{"compound": "AgMgF3", "space_group": "R-3c", "system": "(11-20) surface, ending in 2 F over F", "method": "r2SCAN", "Δz of surface F (positive away from the slab center) [angstrom]": -0.27}
{"compound": "spinel FeSc2S4 (110)", "system": "a half-occupied layer of ScS2 termination above FeScS2", "method": "r2SCAN", "Δz of surface S (positive away from the slab center) [angstrom]": -0.06, "Δz of surface Sc (positive away from the slab center) [angstrom]": -0.54}